Zr0.875Ti0.125O2 (P2_1/c, No. 14), statistically disordered mixed crystal
functional: HSE
calculated band gap: 4.45 eV